Calculated properties

Ag2CdSiTeSe3 (space group Cm, No. 8)
functional: r²SCAN+rVV10
phonon entropy S_ph(50 K): 77.6 J/(mol K)
phonon entropy S_ph(100 K): 158.4 J/(mol K)
phonon entropy S_ph(200 K): 270.4 J/(mol K)
phonon entropy S_ph(298 K): 343.2 J/(mol K)
phonon entropy S_ph(600 K): 478.4 J/(mol K)
phonon entropy S_ph(1000 K): 579.2 J/(mol K)

TlAgCd2F8 (space group Pmmm, No. 47)
functional: DFT-r2SCAN
E_above_hull: 30 meV per atom
crystal binding energy relative to isolated atoms: 3.27 eV per atom
density of states at the Fermi energy: 0.11 per eV per atom
bare electronic specific heat coefficient γ: 3.1 mJ/(mol K²)
volumetric mass density: 7.00 g/cm3
formation energy per atom including spin-orbit coupling: -2.076 eV per atom

Sc8PSe3S4 (space group R-3m)
functional: DFT-r2SCAN
E_above_hull: 32 meV per atom
crystal binding energy relative to isolated atoms: 5.41 eV per atom
density of states at the Fermi energy: 0.48 per eV per atom
bare electronic specific heat coefficient γ: 18.1 mJ/(mol K²)
volumetric mass density: 4.17 g/cm3

FeCoRhZn (space group F-43m)
functional: DFT-r2SCAN
E_above_hull: 104 meV per atom
crystal binding energy relative to isolated atoms: 4.30 eV per atom
density of states at the Fermi energy: 0.50 per eV per atom
bare electronic specific heat coefficient γ: 4.72 mJ/(mol K²)
volumetric mass density: 9.45 g/cm3

La4Cu5Sb8 (space group P4mm, No. 99)
functional: DFT-r2SCAN
E_above_hull: 25 meV per atom
crystal binding energy relative to isolated atoms: 4.03 eV per atom
density of states at the Fermi energy: 0.20 per eV per atom
bare electronic specific heat coefficient γ: 8.2 mJ/(mol K²)
volumetric mass density: 7.45 g/cm3
formation energy per atom including spin-orbit coupling: -0.760 eV per atom

Ba5Au5Zn2 (space group C2/m, No. 12)
functional: DFT-r2SCAN
E_above_hull: 42 meV per atom
crystal binding energy relative to isolated atoms: 3.17 eV per atom
density of states at the Fermi energy: 0.70 per eV per atom
bare electronic specific heat coefficient γ: 19.7 mJ/(mol K²)
volumetric mass density: 8.05 g/cm3
formation energy per atom including spin-orbit coupling: -0.645 eV per atom

KNp2Cl8 (space group P-1, No. 2)
functional: r²SCAN+U
E_above_hull: 27 meV per atom
density of states at the Fermi energy: 0.42 per eV per atom
bare electronic specific heat coefficient γ: 11.0 mJ/(mol K²)
volumetric mass density: 4.61 g/cm3
density of states at the Fermi level with spin-orbit coupling: 0.50 per eV per atom

MoCo3Ni12 (space group P4/mmm, No. 123)
functional: DFT-r2SCAN
E_above_hull: 49 meV per atom
crystal binding energy relative to isolated atoms: 4.70 eV per atom
density of states at the Fermi energy: 1.13 per eV per atom
bare electronic specific heat coefficient γ: 42.6 mJ/(mol K²)
volumetric mass density: 9.30 g/cm3

CrPt (space group Pmma, No. 51), (001) plane strained biaxially by -3%, remaining dimensions unchanged
functional: PBEsol+DMFT
Sommerfeld parameter γ: 12.432 mJ/(mol K²)

CaEuBi (space group I4/mmm, No. 139)
functional: r²SCAN+rVV10
E_above_hull: 0.0 meV per atom
crystal binding energy relative to isolated atoms: 3.37 eV per atom
density of states at the Fermi energy: 0.21 per eV per atom
bare electronic specific heat coefficient γ: 1.50 mJ/(mol K²)
volumetric mass density: 6.56 g/cm3
formation energy per atom including spin-orbit coupling: -0.957 eV per atom

CuMn4AlSe8 (space group F-43m, No. 216)
functional: DFT-r2SCAN
phonon entropy S_ph(50 K): 59 J/(mol K)
phonon entropy S_ph(100 K): 181 J/(mol K)
phonon entropy S_ph(200 K): 372 J/(mol K)
phonon entropy S_ph(298 K): 501 J/(mol K)
phonon entropy S_ph(600 K): 738 J/(mol K)
phonon entropy S_ph(1000 K): 916 J/(mol K)

FeCoSiP amorphous alloy (atomic ratio Fe:Co:Si:P = 44:17:14:25)
functional: DFT-r2SCAN
remark: a learned potential made the glass
S_vib(300 K): 3.10 k_B per atom
zero-point energy (ZPE): 45.1 meV per atom

amorphous Hf50Si50 oxynitride with 50% N
functional: r²SCAN+rVV10
remark: a learned potential made the glass
S_vib(300 K): 1.95 k_B per atom
zero-point energy (ZPE): 88.1 meV per atom

SrLa2Mg (space group P4mm)
functional: DFT-r2SCAN
E_above_hull: 72 meV per atom
crystal binding energy relative to isolated atoms: 2.84 eV per atom
density of states at the Fermi energy: 1.04 per eV per atom
bare electronic specific heat coefficient γ: 9.84 mJ/(mol K²)
volumetric mass density: 4.22 g/cm3

Ta3TiMo2Pt2 (space group I4mm)
functional: PBEsol+DMFT
Sommerfeld parameter γ: 13.776 mJ/(mol K²)

Y4SiBiSe2 (space group P2/m, No. 10)
functional: r²SCAN+rVV10
E_above_hull: 62 meV per atom
crystal binding energy relative to isolated atoms: 5.32 eV per atom
density of states at the Fermi energy: 0.25 per eV per atom
bare electronic specific heat coefficient γ: 4.72 mJ/(mol K²)
volumetric mass density: 5.98 g/cm3
formation energy per atom including spin-orbit coupling: -1.549 eV per atom

MgRu2P (space group Cmcm, No. 63)
functional: r²SCAN, quasi-harmonic to first order, at constant pressure, with the electrons' part, if any
r2SCAN-calculated heat capacity Cp at room temperature: 89.6 J/(mol K)

Ti6MoCo5 (space group Immm, No. 71)
functional: PBEsol+DMFT
Sommerfeld parameter γ: 42.68 mJ/(mol K²)

Ho5Ni2Bi (space group I4/mcm, No. 140)
functional: PBEsol+DMFT at 600 K with a fixed double counting
remark: 4f levels left out
share of the density of states projected onto magnetic ions at the poorer gap edge in dynamical mean-field theory (0 if there is no gap or a wide band sets it): 0.00 %
electronic heat capacity coefficient by DMFT: 17.68 mJ/(mol K²)

Hf2TiNi3PdAs4 (space group Pm, No. 6)
functional: DFT-r2SCAN
E_above_hull: 26 meV per atom
crystal binding energy relative to isolated atoms: 5.04 eV per atom
density of states at the Fermi energy: 0.16 per eV per atom
bare electronic specific heat coefficient γ: 4.1 mJ/(mol K²)
volumetric mass density: 9.34 g/cm3
formation energy per atom including spin-orbit coupling: -0.774 eV per atom

Co4AlS8 (space group F-43m)
functional: DFT-r2SCAN
E_above_hull: 59 meV per atom
crystal binding energy relative to isolated atoms: 4.13 eV per atom
density of states at the Fermi energy: 0.71 per eV per atom
bare electronic specific heat coefficient γ: 21.7 mJ/(mol K²)
volumetric mass density: 3.98 g/cm3

CsCrPuS3 (space group Cmcm, No. 63)
functional: r²SCAN+rVV10
E_above_hull: 41 meV per atom
crystal binding energy relative to isolated atoms: 4.49 eV per atom
density of states at the Fermi energy: 0.37 per eV per atom
bare electronic specific heat coefficient γ: 5.28 mJ/(mol K²)
volumetric mass density: 5.27 g/cm3
formation energy per atom including spin-orbit coupling: -1.570 eV per atom

Ca4HoO(BO3)3 (space group Cm, No. 8)
functional: DFT-r2SCAN
constant-volume heat capacity at 50 K: 47 J/(mol K)
constant-volume heat capacity at 100 K: 133 J/(mol K)
constant-volume heat capacity at 200 K: 247 J/(mol K)
constant-volume heat capacity at 298 K: 308 J/(mol K)
constant-volume heat capacity at 600 K: 391 J/(mol K)
constant-volume heat capacity at 1000 K: 425 J/(mol K)

NiSb
functional: DFT-r2SCAN
ΔV/V on formation from the elements: -18.71 %
energy of formation ΔE_f: -49.20 kJ/mol
energy relative to competing phases: -17.42 kJ/mol
Young's modulus (Y): 150.600 GPa
K: 124.3 GPa
modulus of elasticity in shear: 58.0 GPa